Computed values

1. cubic CaY$_{2}$O$_{4}$ (space group Fd-3m): HSE unit-cell volume (56 atoms) 881.8 Å³
2. monoclinic IrN$_{2}$ (space group P2$_{1}$/c): CHGNet 0.3.0 (machine-learned potential) (remark: doubtful) unit cell volume (12 atoms) 111.4 Å³
3. trigonal CsGaPH (space group P3m1): PET-MAD-S 1.6 (machine-learned potential) cell volume 91.40 Å³, number of atoms in the cell 4
4. Cu3Co2ScO6 (space group P63/mcm): r2SCAN+U cell volume (Z = 2) 257.0 Å³, volume per atom 10.71 Å³
5. LiBe2(BO3)F2 (space group C2): r2SCAN+rVV10 unit cell volume 666.0 Å³, number of formula units Z 8
6. tetragonal ZrNb$_{2}$Al$_{2}$ (space group P4/mbm): vdW-DF2 conventional cell volume 189.5 Å³, number of atoms in the cell 10
7. orthorhombic Cr$_{2}$Zn$_{2}$CoNi (space group Amm2): GGA-PBEsol conventional cell volume (Z = 2) 137.5 Å³, volume per atom 11.46 Å³
8. tetragonal Ba$_{3}$SnTi$_{2}$O$_{9}$ (space group P4/mmm): GGA-PBEsol conventional cell volume (15 atoms) 195.6 Å³
9. triclinic ordered Se$_{1.5}$S$_{5.5}$As (space group P-1): PBE+D3(BJ) conventional cell volume (32 atoms) 717.6 Å³
10. zinc-blende AlSb: PBE+D4 unit cell volume (Z = 4) 233.1 Å³
11. rhombohedral Sn$_{4}$As$_{3}$ (space group R-3m): DFT-LDA unit cell volume (hexagonal axes) 504.8 Å³, number of atoms in the cell 21
12. Y7Ir2Te2 (space group Imm2): r²SCAN volume of the unit cell (22 atoms) 594.7 Å³, volume per atom 27.03 Å³
13. tetragonal CaNi$_{2}$SiAs (space group P4/nmm): r2SCAN+rVV10 volume of the unit cell (10 atoms) 154.5 Å³
14. tetragonal Mg4SSeTe2 (space group P-42m): PET-OMat-S (machine-learned potential) conventional cell volume 235.4 Å³, number of formula units Z 1
15. D019 Mg$_{3}$Sn: GGA-PBEsol conventional cell volume (Z = 2) 176.6 Å³
16. triclinic MgAl$_{2}$Si$_{10}$O$_{24}$ (space group P1): r²SCAN unit cell volume (Z = 1) 681.5 Å³